{"compound": "sodium yttrium cadmium fluoride NaYCdF6", "space_group": "P3, #143", "method": "DFT (r2SCAN)", "ΔE_hull [meV atom⁻¹]": 0.0, "cohesive energy [eV atom⁻¹]": 4.79, "crystal density [g/cm3]": 5.21}